Within LDA, In5GaBi6 (space group P-4m2) is found to have a volume of the unit cell (Z = 1) of 339.4 Å³.
Within optB88-vdW, CdGa4P4Te (space group R3m) is found to have a unit cell volume (hexagonal axes) of 708.3 Å³ and a number of atoms in the cell of 30.
VSn3S2Se6 (space group P3m1) was studied in r²SCAN+rVV10, where its volume of the unit cell (Z = 1) equals 290.5 Å³.
Ge5S2Se3 (space group Immm) was studied in GGA-PBEsol, where its unit-cell volume equals 408.8 Å³ and its number of atoms in the cell equals 20.
C10H6CuN4O4 (space group P21/c) was studied in r²SCAN+rVV10, where its conventional cell volume (Z = 2) equals 489.0 Å³ and its volume per atom equals 9.780 Å³.
Fe6CO2F18 (space group P-3m1) was studied in r²SCAN+U+rVV10, where its unit cell volume (27 atoms) equals 358.6 Å³.
Cs4Ag2VPS8 (space group P-1) was studied in HSE, where its cell volume (32 atoms) equals 1055 Å³ and its volume per atom equals 32.96 Å³.
Within r²SCAN, IrPd2Pb6 (space group I4/mcm) is found to have a unit cell volume of 835.2 Å³ and a number of atoms in the cell of 36.